DFT results

Rb<sub>2</sub>PbZnF<sub>6</sub> in #225 was studied in PBEsol+D3, where its unit cell volume equals 683.3 Å³ and its number of atoms in the cell equals 40.
BiCu(PO4)2 in P21/m was studied in r2SCAN meta-GGA, where its unit cell volume equals 309.4 Å³, its number of formula units Z equals 2 and its volume per atom equals 12.89 Å³.
wolframite-type zinc molybdate was studied in DFT (PBEsol), where its unit cell volume (Z = 2) equals 129.8 Å³.
Within HSE06 hybrid DFT, TlCa6La6Ga17O6S36 in P1 is found to have a unit cell volume (Z = 1) of 1602 Å³ and a volume per atom of 22.25 Å³.
BaSrBi<sub>3</sub> in #52 was studied in r2SCAN+rVV10, where its unit cell volume equals 735.2 Å³ and its number of atoms in the cell equals 20.
Within PBE+D3(BJ), WSSe in Imm2 is found to have a unit cell volume (24 atoms) of 448.0 Å³ and a volume per atom of 18.67 Å³.
Y<sub>7</sub>Rh<sub>3</sub> in #186 was studied in r2SCAN meta-GGA, where its unit cell volume (20 atoms) equals 520.4 Å³ and its volume per atom equals 26.02 Å³.
LaAlN2 in P21/c was studied in HSEsol, where its unit cell volume (16 atoms) equals 229.3 Å³ and its volume per atom equals 14.33 Å³.
Within PET-OMat-S (machine-learned potential), K<sub>2</sub>PbZnAs<sub>2</sub> in #187 is found to have a unit cell volume of 199.9 Å³ and a number of atoms in the cell of 6.
Within revPBE, LaOBr (lanthanum oxybromide) in #129 (remark: it relaxed far from the starting structure) is found to have a unit cell volume of 186.1 Å³, a number of atoms in the cell of 6 and a volume per atom of 31.01 Å³.
Within r2SCAN+rVV10, NaAlS<sub>2</sub> in #140 is found to have a unit cell volume of 313.3 Å³ and a number of formula units Z of 4.
RbNa2As in Pmmn was studied in DFT (PBEsol), where its unit cell volume (8 atoms) equals 249.4 Å³.
Na<sub>2</sub>Au<sub>3</sub>Bi<sub>5</sub> in #36 was studied in r2SCAN+rVV10, where its unit cell volume equals 1050 Å³ and its number of formula units Z equals 4.
Sc4YN5 in C2/m was studied in PET-MAD-S 1.6+D3(BJ) (machine-learned potential), where its unit cell volume equals 236.3 Å³ and its number of atoms in the cell equals 20.
Ta3Nb6W in P21/m was studied in r2SCAN meta-GGA, where its unit cell volume equals 355.6 Å³ and its number of atoms in the cell equals 20.
Within r2SCAN meta-GGA, IrZn<sub>2</sub>Cu<sub>4</sub> in #160 is found to have a unit cell volume (hexagonal axes, Z = 3) of 267.0 Å³.
Within HSE06 hybrid DFT, CeHf7O16 in P1 is found to have a unit cell volume (Z = 1) of 274.8 Å³.
Within DFT (PBE), Sr<sub>2</sub>HfSnO<sub>6</sub> in #83 is found to have a unit cell volume of 138.8 Å³, a number of atoms in the cell of 10 and a volume per atom of 13.88 Å³.
MgZnO<sub>2</sub> in #123 was studied in RPBE, where its unit cell volume (4 atoms) equals 41.10 Å³.
S (sulfur) in #12 was studied in PET-MAD-S 1.6 (machine-learned potential), where its unit cell volume (6 atoms) equals 119.0 Å³.
NaCl-type strontium sulfide was studied in LAK, where its unit cell volume (8 atoms) equals 224.7 Å³.
rock-salt niobium carbide was studied in MS2, where its unit cell volume equals 88.80 Å³, its number of atoms in the cell equals 8 and its volume per atom equals 11.10 Å³.
Within MACE-MPA-0 (machine-learned potential), CaCr<sub>2</sub>O<sub>4</sub> (calcium chromite) in #227 is found to have a unit cell volume (Z = 8) of 684.8 Å³.
Within SCAN, NiZnGa in P42/mmc is found to have a unit cell volume of 86.74 Å³ and a number of atoms in the cell of 6.
PdZrF<sub>8</sub> in #14 was studied in r2SCAN+rVV10, where its unit cell volume (Z = 4) equals 468.8 Å³.
Within r2SCAN meta-GGA, BaSrRhPdB<sub>2</sub>N<sub>2</sub> in #115 is found to have a unit cell volume (16 atoms) of 244.8 Å³.
TaRuSi in #46 was studied in r2SCAN meta-GGA, where its unit cell volume (Z = 12) equals 522.7 Å³.
Within r2SCAN meta-GGA, AgZn<sub>2</sub>BO<sub>4</sub> in #121 is found to have a unit cell volume (16 atoms) of 166.1 Å³.
Within r2SCAN meta-GGA, Ca<sub>6</sub>Mg<sub>2</sub>Rh in #225 is found to have a unit cell volume (Z = 4) of 1262 Å³.
HoTb2FeSn2 in Pnma was studied in DFT (PBE), where its unit cell volume equals 616.3 Å³ and its number of atoms in the cell equals 24.
Within DFT (PBEsol), ZrCoSi in #62 is found to have a unit cell volume (12 atoms) of 172.6 Å³.
Within PET-OMat-S (machine-learned potential), BaPd2Bi2 in P4/mmm is found to have a unit cell volume of 140.0 Å³, a number of atoms in the cell of 5 and a volume per atom of 28.00 Å³.